First-principles data

Calculations on Zr$_{3}$HfN$_{4}$ (Pmm2, no. 25) with r²SCAN+D3(BJ)-ATM yield a unit cell volume of 94.96 Å³ and a number of atoms in the cell of 8. Calculations on GeBiSb$_{3}$S$_{7}$ (P3m1, no. 156) with LDA yield a volume of the unit cell of 270.7 Å³, a number of atoms in the cell of 12 and a volume per atom of 22.56 Å³. With r²SCAN+rVV10, we obtain for LiCo(CN2)2 (C2/c) a cell volume (32 atoms) of 295.7 Å³. Calculations on Ga$_{3}$O$_{4}$Cl (P4/mmm, no. 123) with PBE yield a volume of the unit cell of 106.0 Å³ and a number of formula units Z of 1. Calculations on K$_{2}$FeRuS$_{6}$ (R3m, no. 160) with PBEsol yield a unit cell volume (hexagonal axes) of 643.7 Å³, a number of formula units Z of 3 and a volume per atom of 21.46 Å³. Calculations on LaRuSi$_{2}$ (P2$_{1}$/m, no. 11) with PBEsol yield a cell volume (8 atoms) of 149.4 Å³ and a volume per atom of 18.67 Å³. With r2SCAN, we obtain for VW$_{2}$Al (P4$_{2}$/mmc, no. 131) a unit cell volume of 118.8 Å³ and a number of formula units Z of 2. With HSE06, we obtain for ZnCd$_{5}$O$_{6}$ (P31m, no. 157) a unit cell volume (12 atoms) of 185.8 Å³. Calculations on Eu$_{3}$(BO$_{3}$)$_{2}$ (R$\bar{3}$, no. 148) with r2SCAN yield a cell volume V (hexagonal axes) of 453.4 Å³ and a number of atoms in the cell of 33. With PET-OMat-S (machine-learned potential), we obtain for Mn$_{2}$NiAuBi$_{2}$ (R3m, no. 160) a unit cell volume (hexagonal axes) of 385.8 Å³, a number of atoms in the cell of 18 and a volume per atom of 21.43 Å³. Calculations on CuSbS (Pnma, no. 62) with r²SCAN+rVV10 yield a unit cell volume of 265.4 Å³ and a number of atoms in the cell of 12. Calculations on trigonal barium disilicide with vdW-DF-C09 yield a volume of the conventional unit cell of 75.20 Å³, a number of formula units Z of 1 and a volume per atom of 25.07 Å³.